| crystal | symmetry | functional | magnetic moment [μB/atom] |
|---|---|---|---|
| C15 LaRh2 | Fd-3m | revTPSS | 0.00 |